First-principles data

We ran hybrid DFT (HSE06) on an interfacial Fe impurity occupying the Al, Ga or In site in the In₀.₅Al₀.₅As-on-In₀.₅Ga₀.₅As(001) heterostructure (1.44×10¹⁴ per cm²) and found that its segregation energy from bulk In₀.₅Ga₀.₅As is 0.01 eV, its segregation energy from bulk In₀.₅Al₀.₅As is -0.05 eV, its ΔE for solute transfer (bulk In₀.₅Ga₀.₅As → bulk In₀.₅Al₀.₅As) is 0.05 eV and its shift of the VBO and CBO (In₀.₅Al₀.₅As − In₀.₅Ga₀.₅As) is 0.00 eV.
We ran r2SCAN + SOC on holes in BiAsO4 [I41/a] and found that its maximum S²σ/τ at 300 K is 17 ×10¹⁰ W/(m K² s), its maximum S²σ/τ at 600 K is 35 ×10¹⁰ W/(m K² s) and its maximum S²σ/τ at 900 K is 46 ×10¹⁰ W/(m K² s).